Simulation summary

orthorhombic HfZrO2S2 [Pmma, no. 51]; HSE06; cell volume V: 161.9 Å³; number of formula units Z: 2
L10 PdAg [P4/mmm]; r2SCAN; volume of the unit cell: 32.00 Å³; number of formula units Z: 1; volume per atom: 16.00 Å³
KTiTe2 [R3m]; TM; volume of the unit cell (hexagonal axes, 12 atoms): 349.4 Å³
Li5AsO5 [C2/m]; r2SCAN; unit-cell volume: 189.9 Å³; number of atoms in the cell: 22; volume per atom: 8.630 Å³
TiP-type HfAs [P63/mmc]; rev-vdW-DF2; conventional cell volume (Z = 4): 157.3 Å³; volume per atom: 19.66 Å³
cubic NaCaHfNbO6 [F-43m, no. 216]; PBEsol; volume of the unit cell: 513.8 Å³; number of formula units Z: 4
monoclinic Ca3V2O8 [C2/m, no. 12]; PBEsol; conventional cell volume: 333.6 Å³; number of formula units Z: 2; volume per atom: 12.83 Å³
α-Cr; PBEsol; unit cell volume (2 atoms): 22.30 Å³